DFT results

crystal  space group  functional  result
TiNiGe  Pnma  PET-MAD-S 1.6 (machine-learned potential)  unit-cell volume 165.2 Å³; number of atoms in the cell 12
cubic barium selenate (BaSeO4)  F-43m  DFT (r2SCAN)  unit-cell volume (24 atoms) 441.9 Å³; volume per atom 18.41 Å³
HfFeRhIn  F-43m  DFT (r2SCAN)  unit-cell volume (Z = 4) 251.7 Å³; volume per atom 15.73 Å³
monoclinic ZrTiSi2  P21/m  MACE-MPA-0 (machine-learned potential)  unit-cell volume 130.6 Å³; number of atoms in the cell 8
triclinic Ta3NbAs4O4  P1  hybrid DFT (HSE06)  unit-cell volume 185.8 Å³; number of formula units Z 1; volume per atom 15.48 Å³
monoclinic CH7N7O4  Pc  PET-OMAD-S+D3(BJ) (machine-learned potential)  unit-cell volume 336.6 Å³; number of formula units Z 2; volume per atom 8.858 Å³
tetragonal CrFe5Al4  P4/mmm  DFT (LDA)  unit-cell volume 109.2 Å³; number of formula units Z 1; volume per atom 10.92 Å³
orthorhombic Swarts reagent (SbF3)  Ama2  r2SCAN+D3  unit-cell volume 254.1 Å³; number of atoms in the cell 16